DFT results

Formula & Symmetry & Theory & Volume of the conventional unit cell [Å³] & Number of atoms in the cell \\
\hline
BiMgRb & P4/nmm & PET-OMat-S (machine-learned potential) & 223.1 & 6 \\